Simulation summary

| Compound | Symmetry | Method | Result |
|---|---|---|---|
| Ra3Ge2Po6 | R-3c | DFT-r2SCAN | cell volume (hexagonal axes, 66 atoms) 2947 Å³ |
| Al1 Mn1 | Pm-3m, #221 | r²SCAN-L | cell volume 25.15 Å³; number of formula units Z 1; volume per atom 12.57 Å³ |
| Ir3 V1 | P63/mmc, #194 | DFT-r2SCAN | cell volume 110.2 Å³; number of formula units Z 2 |
| LuZrF6 | Fm-3m | DFT-PBEsol | cell volume (32 atoms) 603.8 Å³ |
| B1 NaBr | - | DFT-PBEsol | cell volume (Z = 4) 209.0 Å³ |
| γ-Nb4N3 | - | DFT-r2SCAN | cell volume 166.5 Å³; number of atoms in the cell 14; volume per atom 11.89 Å³ |
| In3GaP3As | R3m | SevenNet-0 (machine-learned potential) | cell volume (hexagonal axes, 24 atoms) 618.3 Å³; volume per atom 25.76 Å³ |
| CsCl-type AgLi | - | DFT-PBE | cell volume 31.97 Å³; number of formula units Z 1; volume per atom 15.99 Å³ |
| Cu2MgGeSe4 | I-4 | r²SCAN+rVV10 | cell volume 357.4 Å³; number of formula units Z 2 |
| Al3 La12 Mg1 | P4/mmm, #123 | DFT-r2SCAN | cell volume (Z = 1) 507.2 Å³ |
| V2CTe | P63/mmc | DFT-r2SCAN | cell volume (8 atoms) 110.8 Å³; volume per atom 13.85 Å³ |
| La1 Lu1 Se3 | Pnma, #62 | DFT-HSE06 | cell volume (20 atoms) 551.9 Å³ |
| K5Fe2MnO6 | I-42d | PBE+U | cell volume (56 atoms) 1063 Å³; volume per atom 18.98 Å³ |
| Pb4Nb2O9 | P-3m1 | DFT-PBE | cell volume 246.5 Å³; number of formula units Z 1 |
| CuTe2I | C2221 | r²SCAN+D3 | cell volume 527.2 Å³; number of formula units Z 4; volume per atom 32.95 Å³ |
| Ge2 K3 Rh6 Sb4 | I4/mmm, #139 | DFT-PBEsol | cell volume (30 atoms) 692.4 Å³ |
| Sb2 V3 | Pna21, #33 | r²SCAN+rVV10 | cell volume 365.0 Å³; number of atoms in the cell 20 |
| α-Pt2Si | - | DFT (LDA) | cell volume (Z = 2) 90.11 Å³ |
| Co4 Fe1 Pt1 | Amm2, #38 | DFT-PBEsol | cell volume (Z = 2) 136.8 Å³; volume per atom 11.40 Å³ |
| Al1 In2 Mg1 | I-4m2, #119 | DFT-PBEsol | cell volume (Z = 2) 174.4 Å³ |
| Ag3 Sn1 | Pm-3m, #221 | DFT-PBEsol | cell volume (4 atoms) 72.64 Å³ |
| Cu1 K1 Se1 | P63/mmc, #194 | DFT-r2SCAN | cell volume (6 atoms) 144.4 Å³; volume per atom 24.07 Å³ |
| Mo2 Nb1 Ti1 | Fm-3m, #225 | DFT-PBEsol | cell volume 252.4 Å³; number of formula units Z 4 |
| Fe2 Ge1 Mn2 | Cmcm, #63 | DFT-r2SCAN | cell volume (20 atoms) 253.0 Å³; volume per atom 12.65 Å³ |
| Bi1 K1 O6 Re2 | Pmn21, #31 | r²SCAN+rVV10 | cell volume (20 atoms) 251.2 Å³; volume per atom 12.56 Å³ |
| Nb6O | Fddd | DFT-r2SCAN | cell volume 920.6 Å³; number of atoms in the cell 56 |
| Co2 Ni1 Rh1 Ru1 | Cm, #8 | PET-OMat-S (machine-learned potential) | cell volume 120.6 Å³; number of formula units Z 2 |
| Al5 As1 Ga1 P5 | Pmm2, #25 | PET-OMat-S (machine-learned potential) | cell volume 255.5 Å³; number of atoms in the cell 12 |
| Ga3 Mn1 Sr1 | I-4m2, #119 | DFT-r2SCAN | cell volume (Z = 2) 206.7 Å³ |
| Ge1 N6 P2 Th1 | P1, #1 | DFT-r2SCAN | cell volume (Z = 1) 115.1 Å³ |
| dhcp Pd | P63/mmc, #194 | EAM (force field) | cell volume 58.82 Å³; number of atoms in the cell 4 |
| Bi1 Cs1 Pb1 | Pnma, #62 | DFT-r2SCAN | cell volume (Z = 8) 1222 Å³ |